DFT results

compound	space group	system	method	remark	result
diamond-cubic Ge	Fd-3m	interstitial Li	a hydrogen-like model (on r2SCAN's band mass)	a hydrogen-like estimate	donor ionisation energy (E_C − E_D) 0.01 eV; min(E_T − E_V, E_C − E_T) for the deepest defect level 0.01 eV
γ-Y2Si2O7	P2_1/c, No. 14	point defect Fe_{i}	r2SCAN, against HSE06's band edges	-	donor ionisation energy (E_C − E_D) 1.71 eV; acceptor transition level relative to the valence band maximum 5.67 eV; min(E_T − E_V, E_C − E_T) for the deepest defect level 2.94 eV